1. tetragonal MnOsSi4 in P4/mmm, tetragonal: GGA-PBEsol N(E) within ~0.4 eV of E_F 0.401 states/eV per atom, max. Γ phonon freq. (computed cell) 554.7 cm⁻¹
2. YSe2 in P4/nmm: HSE N(E) within ~0.4 eV of E_F 0.124 states/eV per atom
3. orthorhombic Pt4ZnCd2Al in Fmm2, orthorhombic: GGA-PBEsol N(E) within ~0.4 eV of E_F 0.244 states/eV per atom, ΔE_mix vs. I4/mmm Pt4Zn3Al and I4/mmm Pt4Cd3Al 45.70 meV per atom
4. monoclinic Sn5Te6 in C2/m, monoclinic: r²SCAN N(E) within ~0.4 eV of E_F 0.469 states/eV per atom
5. Heusler Co2MnGa in Fm-3m, Sb substituting for Ga, 1 in 8: GGA-PBEsol N(E) within ~0.4 eV of E_F 0.615 states/eV per atom, electron spin polarization in an energy window around E_F 59.52 %, M_tot per cell 34.4 μB, largest single-site spin moment (m_max) 2.757 μB
6. hexagonal TiAuGa in P-6m2, hexagonal: r²SCAN N(E) within ~0.4 eV of E_F 0.645 states/eV per atom
7. rhombohedral MnCr2GeSe6 in R3, rhombohedral: r2SCAN+rVV10 N(E) within ~0.4 eV of E_F 0.344 states/eV per atom, electron spin polarization in an energy window around E_F 39.31 %, largest single-site spin moment (m_max) 4.019 μB
8. tetragonal MnFeSi2 in P4/mmm, tetragonal, neutral silicon antisite on the iron site (Si_Fe), 32-site supercell: GGA-PBEsol N(E) within ~0.4 eV of E_F 0.653 states/eV per atom
9. VCr5W2 in C2: GGA-PBEsol (remark: doubtful: it relaxed to a cell whose proportions differ from the given one's by over 8%) N(E) within ~0.4 eV of E_F 0.641 states/eV per atom, ΔE_mix vs. Immm V3W and Immm Cr3W -37.55 meV per atom
10. tetragonal Hf2TiPt9 in P4/mmm, tetragonal: r²SCAN N(E) within ~0.4 eV of E_F 0.367 states/eV per atom
11. tetragonal Hf2FeAl in P4/mmm, tetragonal, all spins aligned parallel: AM05 N(E) within ~0.4 eV of E_F 0.666 states/eV per atom, electron spin polarization in an energy window around E_F 31.79 %, largest single-site spin moment (m_max) 1.124 μB
12. Hf5S2Se6Te2 in P3m1, -1.2% biaxial strain in the (0001) plane: LDA N(E) within ~0.4 eV of E_F 0.208 states/eV per atom